{"compound": "In4NP2As", "space_group": "R3m", "system": "at 6 GPa", "method": "DFT (r2SCAN)", "electronic DOS in a window of about ±0.2 eV centered on the Fermi energy [states/eV per atom]": 0.062}
{"compound": "Nb3C2", "space_group": "C2/m", "method": "SCAN", "electronic DOS in a window of about ±0.2 eV centered on the Fermi energy [states/eV per atom]": 0.484}
{"compound": "Fe5Ga", "space_group": "Cmmm", "method": "hybrid DFT (HSE06)", "electronic DOS in a window of about ±0.2 eV centered on the Fermi energy [states/eV per atom]": 0.284, "degree of spin polarisation around E_F [%]": -25.80, "largest atomic spin magnetic moment [μ_B]": 3.077}
{"compound": "FeB-type HfSi", "space_group": "Pnma", "method": "DFT (r2SCAN)", "electronic DOS in a window of about ±0.2 eV centered on the Fermi energy [states/eV per atom]": 0.205, "modulus of rigidity (Hill average) [GPa]": 103.1, "aggregate Young's modulus Y (VRH) [GPa]": 255.3, "ν_H": 0.238, "aggregate compressional wave velocity V_P [km/s]": 5.434, "isotropic aggregate V_S [km/s]": 3.186}
{"compound": "Nb3Ru4Mo", "space_group": "P4/mmm", "system": "at the lattice parameters of Nb3W4Mo", "method": "DFT-PBEsol", "electronic DOS in a window of about ±0.2 eV centered on the Fermi energy [states/eV per atom]": 1.629}
{"compound": "Ir2AuSi2", "space_group": "I4/mmm", "system": "(101) surface, 10.4 Å thick film", "method": "hybrid DFT (HSE06)", "electronic DOS in a window of about ±0.2 eV centered on the Fermi energy [states/eV per atom]": 0.217}
{"compound": "TaPt2", "space_group": "I4/mmm", "system": "(001) surface, 8.4 Å thick film", "method": "DFT (r2SCAN)", "electronic DOS in a window of about ±0.2 eV centered on the Fermi energy [states/eV per atom]": 0.743}
{"compound": "CuNiO2", "space_group": "I4_122", "system": "(100) in-plane biaxial strain of +2%", "method": "DFT (r2SCAN)", "electronic DOS in a window of about ±0.2 eV centered on the Fermi energy [states/eV per atom]": 0.638, "mean in-plane stress σ_∥ (positive = tensile) [GPa]": 4.278}
{"compound": "V7Mo", "space_group": "I4/mmm", "method": "DFT (r2SCAN)", "electronic DOS in a window of about ±0.2 eV centered on the Fermi energy [states/eV per atom]": 1.506}
{"compound": "LaGe2Al2", "space_group": "I4/mmm", "method": "HISS", "electronic DOS in a window of about ±0.2 eV centered on the Fermi energy [states/eV per atom]": 0.312}
{"compound": "LiHf3O6", "space_group": "Cm", "system": "on the lattice of LiTi3O6", "method": "AM05", "electronic DOS in a window of about ±0.2 eV centered on the Fermi energy [states/eV per atom]": 0.192}
{"compound": "Co2NiAl", "space_group": "Fm-3m", "system": "uniaxial strain ε = +1.6% along [111]", "method": "BEEF-vdW", "electronic DOS in a window of about ±0.2 eV centered on the Fermi energy [states/eV per atom]": 0.803, "average Fermi velocity [10⁵ m/s]": 2.615, "degree of spin polarisation around E_F [%]": -40.59, "largest atomic spin magnetic moment [μ_B]": 1.143, "E(ε) − E(0) [meV/atom]": 2.907, "axial stress under uniaxial loading (tensile positive) [GPa]": 5.151}
{"compound": "full-Heusler MgPd2Sb", "method": "DFT (LDA)", "electronic DOS in a window of about ±0.2 eV centered on the Fermi energy [states/eV per atom]": 0.313, "average Fermi velocity [10⁵ m/s]": 8.135}
{"compound": "VPbO2", "space_group": "R-3m", "system": "uniaxial strain ε = +2% along [11-20]", "method": "optB88-vdW", "electronic DOS in a window of about ±0.2 eV centered on the Fermi energy [states/eV per atom]": 0.832, "average Fermi velocity [10⁵ m/s]": 2.390, "degree of spin polarisation around E_F [%]": 89.21, "largest atomic spin magnetic moment [μ_B]": 1.669}
{"compound": "Hf2MnRh", "space_group": "Fm-3m", "method": "EV93", "electronic DOS in a window of about ±0.2 eV centered on the Fermi energy [states/eV per atom]": 0.394, "average Fermi velocity [10⁵ m/s]": 3.327}
{"compound": "ruthenium sesquisilicide", "space_group": "P-3m1", "method": "SCAN", "electronic DOS in a window of about ±0.2 eV centered on the Fermi energy [states/eV per atom]": 0.503}